Simulation summary

* Fe3Mg4Yb4H22 in #215: r2SCAN meta-GGA (remark: has imaginary modes; may be too low, without LO-TO splitting) highest phonon frequency ω_max 1888 1/cm
* GaCoRh2 in #123: r2SCAN meta-GGA absorption cross section per unit volume of a small sphere in water from 400 to 700 nm 14 μm²/μm³, absorption cross section per unit volume of a small sphere in water from 700 to 1350 nm 5.0 μm²/μm³